Simulation summary

PdZnSr2O5 (#36), O monovacancy, 4a site at x = 0, y = 0.36, z = 0.68, in equilibrium with the competing phases the host would decompose into by r²SCAN with HSE06 band edges => ΔEf(q = +1) with the Fermi energy at the VBM 0.72 eV, ΔEf(q = 0) with the Fermi energy at the VBM 1.82 eV
breyite (CaSiO3) (#2), native Si interstitial, at the chemical potential limit most favorable to the defect by r²SCAN with HSE06 band edges => ΔEf(q = +4) with the Fermi energy at the VBM -9.87 eV, ΔEf(q = +3) with the Fermi energy at the VBM -6.30 eV, ΔEf(q = +2) with the Fermi energy at the VBM -4.12 eV, ΔEf(q = +1) with the Fermi energy at the VBM 0.94 eV, ΔEf(q = 0) with the Fermi energy at the VBM 5.04 eV, ΔEf(q = -1) with the Fermi energy at the VBM 9.79 eV
MoW7Se16 (#187), native Se interstitial, at the chemical potential limit most favorable to the defect by r²SCAN+rVV10 with HSE06 band edges (remark: further charges may be stable) => ΔEf(q = 0) with the Fermi energy at the VBM 3.77 eV, ΔEf(q = -1) with the Fermi energy at the VBM 5.18 eV, ΔEf(q = -2) with the Fermi energy at the VBM 6.33 eV
Al4C2SeS (I-4), N on S's site, in the growth that favours it most by r²SCAN with HSE06 band edges (remark: further charges may be stable) => ΔEf(q = 0) with the Fermi energy at the VBM 3.36 eV, ΔEf(q = -1) with the Fermi energy at the VBM 3.83 eV
Bi2Ca6AsP (#14), Bi on the As site, at the chemical potential limit most favorable to the defect by r²SCAN+rVV10 with HSE06 band edges => ΔEf(q = +2) with the Fermi energy at the VBM 0.73 eV, ΔEf(q = +1) with the Fermi energy at the VBM 0.65 eV, ΔEf(q = 0) with the Fermi energy at the VBM 0.77 eV, ΔEf(q = -1) with the Fermi energy at the VBM 2.44 eV, ΔEf(q = -2) with the Fermi energy at the VBM 4.35 eV
GaAl2N3 (Cm), Al vacancy, site 2a at 0.39 0 0.28, in the growth that favours it most by r²SCAN with HSE06 band edges => ΔEf(q = +2) with the Fermi energy at the VBM 6.14 eV, ΔEf(q = +1) with the Fermi energy at the VBM 7.32 eV, ΔEf(q = -2) with the Fermi energy at the VBM 11.32 eV, ΔEf(q = -3) with the Fermi energy at the VBM 14.23 eV
wurtz-stannite MgCu2SiSe4, Se-site F, 4b lattice site, (x, y, z) = (0.23, 0.84, 0.87), growth limit where this defect forms most easily by r²SCAN with HSE06 band edges => ΔEf(q = +1) with the Fermi energy at the VBM 1.36 eV, ΔEf(q = -1) with the Fermi energy at the VBM 3.81 eV
BaV8O21 (P-1), interstitial H, in the growth that favours it most by r²SCAN with HSE06 band edges => ΔEf(q = +1) with the Fermi energy at the VBM -2.21 eV, ΔEf(q = 0) with the Fermi energy at the VBM 0.16 eV
15R-ZnS (R3m), Ho on Zn's site, site 3a at 0 0 0.4, in the growth that favours it most by r²SCAN with HSE06 band edges => ΔEf(q = +1) with the Fermi energy at the VBM -0.64 eV, ΔEf(q = 0) with the Fermi energy at the VBM 2.74 eV, ΔEf(q = -1) with the Fermi energy at the VBM 6.14 eV, ΔEf(q = -2) with the Fermi energy at the VBM 10.56 eV
AgHg2AlTe4 (I-42m), Mg on Al's site, in the growth that favours it most by r²SCAN+rVV10 with HSE06 band edges => ΔEf(q = 0) with the Fermi energy at the VBM 0.88 eV, ΔEf(q = -1) with the Fermi energy at the VBM 0.91 eV
Os2Mg4LiH13 (#194), H monovacancy, 2b site (0, 0, 0.25), in equilibrium with the compound's decomposition products by r²SCAN with HSE06 band edges (remark: further charges may be stable) => ΔEf(q = +1) with the Fermi energy at the VBM -2.35 eV, ΔEf(q = 0) with the Fermi energy at the VBM 0.81 eV, ΔEf(q = -1) with the Fermi energy at the VBM 4.29 eV
SnZn2SiN4 (#31), Sn-site Sb, in equilibrium with the host's decomposition products by r²SCAN with HSE06 band edges (remark: further charges may be stable) => ΔEf(q = +1) with the Fermi energy at the VBM -0.36 eV, ΔEf(q = -1) with the Fermi energy at the VBM 4.64 eV
ZnCuAgSiTe4 (#82), Cu monovacancy, at the chemical potential limit most favorable to the defect by r²SCAN+rVV10 with HSE06 band edges => ΔEf(q = 0) with the Fermi energy at the VBM 0.24 eV, ΔEf(q = -1) with the Fermi energy at the VBM 0.28 eV
Sr5CaAl2O8F2 (Fmm2), Ca vacancy, in the growth that favours it most by r²SCAN with HSE06 band edges => ΔEf(q = +1) with the Fermi energy at the VBM 2.97 eV, ΔEf(q = -1) with the Fermi energy at the VBM 3.37 eV, ΔEf(q = -2) with the Fermi energy at the VBM 4.84 eV
ScAgS2 (#164), S monovacancy, at the chemical potential limit most favorable to the defect by r²SCAN with HSE06 band edges (remark: further charges may be stable) => ΔEf(q = +2) with the Fermi energy at the VBM 0.69 eV, ΔEf(q = +1) with the Fermi energy at the VBM 1.72 eV, ΔEf(q = 0) with the Fermi energy at the VBM 2.47 eV
Y2SrO4 (#227), native Y interstitial, at the chemical potential limit most favorable to the defect by r²SCAN with HSE06 band edges (remark: further charges may be stable) => ΔEf(q = +2) with the Fermi energy at the VBM -4.25 eV, ΔEf(q = -1) with the Fermi energy at the VBM 11.85 eV
CuMg2InS4 (I-42m), Cu on Mg's site, in the growth that favours it most by r²SCAN with HSE06 band edges => ΔEf(q = -1) with the Fermi energy at the VBM 1.51 eV
ZnBeSi2N4 (I-4), Si on Be's site, in the growth that favours it most by r²SCAN with HSE06 band edges (remark: further charges may be stable) => ΔEf(q = +2) with the Fermi energy at the VBM -4.15 eV, ΔEf(q = 0) with the Fermi energy at the VBM 4.50 eV
ZnCd7Te8 (#216), Zn monovacancy, at the chemical potential limit most favorable to the defect by r²SCAN+rVV10 with HSE06 band edges (remark: further charges may be stable) => ΔEf(q = +2) with the Fermi energy at the VBM 1.57 eV, ΔEf(q = +1) with the Fermi energy at the VBM 2.46 eV, ΔEf(q = 0) with the Fermi energy at the VBM 1.93 eV, ΔEf(q = -2) with the Fermi energy at the VBM 2.49 eV
BeZn3S4 (#121), Zn-site Li, 2a site at x = 0, y = 0, z = 0, growth conditions giving the lowest defect formation energy by r²SCAN with HSE06 band edges (remark: further charges may be stable) => ΔEf(q = +1) with the Fermi energy at the VBM 1.47 eV, ΔEf(q = 0) with the Fermi energy at the VBM 1.24 eV, ΔEf(q = -1) with the Fermi energy at the VBM 1.56 eV
kesterite Ag2ZnGeS4 (I-4), S vacancy, in the growth that favours it most by r²SCAN with HSE06 band edges => ΔEf(q = +2) with the Fermi energy at the VBM 0.37 eV, ΔEf(q = +1) with the Fermi energy at the VBM 0.94 eV, ΔEf(q = 0) with the Fermi energy at the VBM 1.59 eV
TaAlO4 (#12), Ta monovacancy, at the chemical potential limit most favorable to the defect by r²SCAN with HSE06 band edges => ΔEf(q = -4) with the Fermi energy at the VBM 19.05 eV, ΔEf(q = -5) with the Fermi energy at the VBM 22.54 eV
Ti2La2O5S2 (#139), S monovacancy, at the chemical potential limit most favorable to the defect by r²SCAN with HSE06 band edges (remark: further charges may be stable; By its imaginary polar vibration the perfect crystal would distort at 0 K, and these numbers are for the undistorted form) => ΔEf(q = +2) with the Fermi energy at the VBM -2.09 eV, ΔEf(q = +1) with the Fermi energy at the VBM -0.02 eV, ΔEf(q = 0) with the Fermi energy at the VBM 2.05 eV
Ag3BiO3 (I41), interstitial Bi, in equilibrium with the phases into which the crystal would decompose by r²SCAN with HSE06 band edges (remark: further charges may be stable) => ΔEf(q = +2) with the Fermi energy at the VBM 1.91 eV, ΔEf(q = +1) with the Fermi energy at the VBM 2.76 eV, ΔEf(q = 0) with the Fermi energy at the VBM 4.39 eV, ΔEf(q = -1) with the Fermi energy at the VBM 6.07 eV
Zn3MgSe4 (#215), Zn monovacancy, at the chemical potential limit most favorable to the defect by r²SCAN with HSE06 band edges => ΔEf(q = +2) with the Fermi energy at the VBM 1.49 eV, ΔEf(q = -1) with the Fermi energy at the VBM 2.75 eV, ΔEf(q = -2) with the Fermi energy at the VBM 4.01 eV
ScYO3 (#185), O-site F, growth environment most conducive to this defect, lattice site 6c (0.36, 0, 0.44) by r²SCAN with HSE06 band edges (remark: further charges may be stable) => ΔEf(q = +1) with the Fermi energy at the VBM -4.35 eV
MoIn6O12 (#148), Mo monovacancy, at the chemical potential limit most favorable to the defect by r²SCAN with HSE06 band edges => ΔEf(q = -4) with the Fermi energy at the VBM 16.86 eV, ΔEf(q = -5) with the Fermi energy at the VBM 19.18 eV, ΔEf(q = -6) with the Fermi energy at the VBM 20.87 eV
Ag2HgGeTe2S2 (C2), N on Te's site, in the growth that favours it most by r²SCAN+rVV10 with HSE06 band edges => ΔEf(q = 0) with the Fermi energy at the VBM 3.54 eV, ΔEf(q = -1) with the Fermi energy at the VBM 3.62 eV
orthorhombic Zr3N4, Zr-site Pr, 4c site (0.23, 0.25, 0.85), in equilibrium with the host's decomposition products by r²SCAN with HSE06 band edges => ΔEf(q = 0) with the Fermi energy at the VBM 2.99 eV, ΔEf(q = -1) with the Fermi energy at the VBM 2.99 eV
ilmenite-type ZnGeO3 (#148), native Ge interstitial, at the chemical potential limit most favorable to the defect by r²SCAN with HSE06 band edges (remark: further charges may be stable) => ΔEf(q = +4) with the Fermi energy at the VBM -7.97 eV, ΔEf(q = +3) with the Fermi energy at the VBM -4.63 eV, ΔEf(q = +2) with the Fermi energy at the VBM -1.81 eV, ΔEf(q = 0) with the Fermi energy at the VBM 6.80 eV
Bi2S6O21 (P-1), N on O's site, site 2i at 0.27 0.72 0.44, in the growth that favours it most by r²SCAN+rVV10 with HSE06 band edges => ΔEf(q = +1) with the Fermi energy at the VBM 2.32 eV, ΔEf(q = 0) with the Fermi energy at the VBM 3.07 eV, ΔEf(q = -1) with the Fermi energy at the VBM 5.08 eV
Cu3Tb3Sb4 (#220), native Cu interstitial, at the chemical potential limit most favorable to the defect by r²SCAN with HSE06 band edges => ΔEf(q = +1) with the Fermi energy at the VBM 0.95 eV, ΔEf(q = 0) with the Fermi energy at the VBM 1.52 eV